compound & space group & method & result \\
\hline
B$_3$AlN$_2$Sb$_2$ & Pmm2 & PBEsol & unit cell volume (Z = 1) 106.9 Å³ \\
Zr$_2$N$_2$O & I4/mmm & PBEsol & unit cell volume 175.6 Å³; number of formula units Z 2 \\
Li$_2$O & Fm$\bar{3}$m & PBEsol & unit cell volume (Z = 4) 96.42 Å³ \\
WAl$_4$ & I4/m & HSE12s & unit cell volume (10 atoms) 151.1 Å³ \\